Computed values

With PET-MAD-S 1.6 (machine-learned potential), we obtain for indium aluminum gallium phosphide (In3AlGaP5) (Cm, monoclinic) a unit cell volume (20 atoms) of 468.9 Å³ and a volume per atom of 23.45 Å³.
With revTPSS, we obtain for rocksalt hafnium(III) nitride (Fm-3m, cubic) a cell volume V of 91.82 Å³, a number of formula units Z of 4 and a volume per atom of 11.48 Å³.
With r2SCAN+rVV10, we obtain for chromium diantimonide (Pnn2, orthorhombic) a volume of the conventional unit cell (Z = 2) of 138.9 Å³.
Calculations on La6Rh3Te (P21/m) with r2SCAN+rVV10 yield a unit cell volume (20 atoms) of 602.0 Å³ and a volume per atom of 30.10 Å³.
Calculations on the Ir-Rh-Cd-Ga compound IrRhCdGa (F-43m, cubic) with DFT (r2SCAN) yield a unit cell volume (16 atoms) of 239.9 Å³.
With DFT (PBEsol), we obtain for platinum cobalt nickel germanide (Pt2Co5NiGe4) (Fmm2, orthorhombic) a unit cell volume (Z = 4) of 611.1 Å³ and a volume per atom of 12.73 Å³.
With r2SCAN+rVV10, we obtain for K2NaAlH2F4 (I4/mmm) a cell volume V of 257.8 Å³ and a number of formula units Z of 2.
With rev-vdW-DF2, we obtain for FePTe3 (R-3, rhombohedral) a volume of the conventional unit cell (hexagonal axes, 30 atoms) of 698.5 Å³.
Calculations on Ti2CGe MAX phase (P63/mmc) with DFT (PBEsol) yield a unit-cell volume (8 atoms) of 104.0 Å³.
Calculations on Rh2CdGe (Fm-3m) with DFT (r2SCAN) yield a cell volume V (16 atoms) of 240.0 Å³.
Calculations on the Cu-Pt-Pd compound CuPt4Pd3 (Fmmm, orthorhombic) with PET-OMat-S (machine-learned potential) yield a cell volume (32 atoms) of 480.0 Å³.
Calculations on HfNiAl5 (P4/mmm) with MS2 yield a unit cell volume (7 atoms) of 111.2 Å³.
With DFT (PBE), we obtain for scandium niobium carbide (ScNbC2) (R-3m, rhombohedral) a volume of the conventional unit cell (hexagonal axes, 12 atoms) of 140.9 Å³.
Calculations on Li2CuPS4 (I-4, tetragonal) with DFT (LDA) yield a cell volume of 280.7 Å³ and a number of formula units Z of 2.
Calculations on Pb2GeSi5 (Cmm2, orthorhombic) with LAK yield a conventional cell volume of 412.4 Å³ and a number of formula units Z of 2.
Calculations on cesium sodium phosphide (CsNa2P) (Pmmn, orthorhombic) with AM05 yield a cell volume V (Z = 2) of 254.9 Å³.
Calculations on the Y-V-Ir compound Y2VIr3 (R-3m, rhombohedral) with HSE12s yield a cell volume (hexagonal axes, 18 atoms) of 315.0 Å³.
With DFT (r2SCAN), we obtain for Mg5NiAu6 (Immm) a unit cell volume (24 atoms) of 402.0 Å³.
With DFT (r2SCAN), we obtain for SrLaYAg (P4mm) a conventional cell volume of 135.0 Å³ and a number of formula units Z of 1.
Calculations on Cd3Hg3SeTe5 (Cm, monoclinic) with PET-OMat-S (machine-learned potential) yield a cell volume (24 atoms) of 854.9 Å³.
With AM05, we obtain for Sr2LuAsO6 (Fm-3m) a unit-cell volume of 511.4 Å³, a number of formula units Z of 4 and a volume per atom of 12.78 Å³.
Calculations on manganese iron nitride (Mn9Fe2N8) (C2/m, monoclinic) with DFT (r2SCAN) yield a unit-cell volume of 380.8 Å³ and a number of formula units Z of 2.
Calculations on magnesium manganese nitride (Mg2Mn2N) (P4/mmm, tetragonal) with DFT (PBE) yield a volume of the unit cell (5 atoms) of 71.11 Å³.
Calculations on SnPb2STe2 (Imm2) with DFT (r2SCAN) yield a unit-cell volume of 378.4 Å³, a number of formula units Z of 2 and a volume per atom of 31.53 Å³.